Simulation summary

We ran r2SCAN meta-GGA on VTe₂ in Pnnm (in the MnTe₂ lattice) and found that its DOS near E_F (about ±0.2 eV) is 0.566 states/eV per atom and its maximum atom-resolved spin moment is 1.359 μB.